Computed values

Compound	Space group	Functional	Result
CaSn2	#11	r²SCAN	volume of the unit cell 166.5 Å³; number of formula units Z 2; volume per atom 27.75 Å³
Cd3In2O6	#160	r²SCAN+D3(BJ)-ATM	cell volume (hexagonal axes, 33 atoms) 490.7 Å³; volume per atom 14.87 Å³
Ca8Pd2Zn	#8	r²SCAN	cell volume 695.2 Å³; number of atoms in the cell 22
Li3N	P6/mmm	LDA	volume of the conventional unit cell 41.16 Å³; number of formula units Z 1
Bi4S2SeTe3	Imm2	MACE-MPA-0 (machine-learned potential)	conventional cell volume 618.3 Å³; number of formula units Z 2
ScTi3N4	Pm-3m	OFR2	unit cell volume (Z = 1) 78.61 Å³
CsRb3Cu2Sn2	#6	LDA	unit cell volume 281.4 Å³; number of formula units Z 1
Y3Ni2Ru	#123	r²SCAN	cell volume (6 atoms) 115.6 Å³; volume per atom 19.26 Å³
WTaPt2	#12	PET-OMat-S (machine-learned potential)	cell volume V (Z = 2) 127.8 Å³
Sc2Ni5B4	#5	r²SCAN	unit cell volume 229.2 Å³; number of atoms in the cell 22; volume per atom 10.42 Å³
M'-lutetium tantalate	-	r²SCAN	conventional cell volume 142.7 Å³; number of atoms in the cell 12
RbTeS3	#2	r²SCAN+rVV10	unit-cell volume 292.0 Å³; number of atoms in the cell 10
TiV3S8	#186	r²SCAN	cell volume V 440.9 Å³; number of atoms in the cell 24
MoTe4Br	P-1	r²SCAN+rVV10	volume of the conventional unit cell (12 atoms) 366.5 Å³
barium aluminum niobate (Ba2AlNbO6)	#123	MACE-MPA-0 (machine-learned potential)	unit cell volume 134.2 Å³; number of formula units Z 1; volume per atom 13.42 Å³
Hg2Sn2Bi3As	#5	PET-OMAD-S (machine-learned potential)	unit cell volume 529.6 Å³; number of formula units Z 2
Re3TiS4Te4	#160	GGA-PBEsol	unit cell volume (hexagonal axes) 769.9 Å³; number of formula units Z 3
ZnV3O7	#62	r²SCAN+U	conventional cell volume 535.9 Å³; number of formula units Z 4
W4Al2CN	#164	r²SCAN	unit-cell volume (Z = 1) 103.3 Å³
Y2B	R-3m	GGA-PBEsol	unit-cell volume (hexagonal axes, 9 atoms) 217.2 Å³; volume per atom 24.13 Å³
alpha-scandium	-	LDA	conventional cell volume 45.10 Å³; number of atoms in the cell 2
ZrRh2Ni	#123	GAM	unit-cell volume (4 atoms) 60.10 Å³; volume per atom 15.02 Å³
Y6AlSi2	#71	r²SCAN	unit cell volume 938.9 Å³; number of atoms in the cell 36; volume per atom 26.08 Å³
Ta8CuAu3	Pmmm	r²SCAN	unit cell volume (12 atoms) 206.0 Å³
Ba3Tm2O5F2	I4/mmm	r²SCAN	unit cell volume (24 atoms) 419.3 Å³
Ta3AlC2 MAX phase	-	r²SCAN	unit-cell volume 158.4 Å³; number of atoms in the cell 12
BaCu2O2	I41/amd	GGA-PBEsol	conventional cell volume (20 atoms) 320.8 Å³
CsK2Cu3As2	#166	r²SCAN	unit cell volume (hexagonal axes, 24 atoms) 624.0 Å³; volume per atom 26.00 Å³
Li2Al5Sn	#123	r²SCAN	unit cell volume 138.7 Å³; number of atoms in the cell 8; volume per atom 17.34 Å³
Mg2KInS4	I-42m	r²SCAN	unit-cell volume 403.0 Å³; number of atoms in the cell 16
Ti3ZrS8	R-3m	rev-vdW-DF2	volume of the conventional unit cell (hexagonal axes) 735.5 Å³; number of formula units Z 3
SrBi2O4	#12	CHGNet 0.3.0 (machine-learned potential)	cell volume 269.1 Å³; number of atoms in the cell 14